formula  space group  method  result
monoclinic Mg1 O5 Si1 V1  Cc  HSE06  maximum magnitude of the atomic-sphere moment μ(V) 0.74 μ_B
triclinic Ag3 Cl6 Yb1  P1̄  HSE06  maximum magnitude of the atomic-sphere moment μ(Yb) 0.98 μ_B